Computed values

crystal, symmetry, method, remark, average electron effective mass [m_e]
thallium plutonium sulfide TlPuS2, R-3m, r²SCAN+rVV10, -, 11.00
potassium yttrium uranium telluride K3YU2Te6, C2/m, r²SCAN+rVV10, -, 0.42
Cs6HI3Cl2, C2/m, r²SCAN+rVV10, -, 0.69
SrFeOS, P21/m, DFT-r2SCAN, -, 1.50
Li2CdSiSe4, Pmn2_1, DFT (LDA), -, 0.20
C3Br3N3, C2/c, rVV10, doubtful, 1.73
Rb4OsO4, I4/m, DFT-r2SCAN, -, 27.00
Rb2MnCl4Br2, I4/mmm, DFT-PBEsol, -, 0.72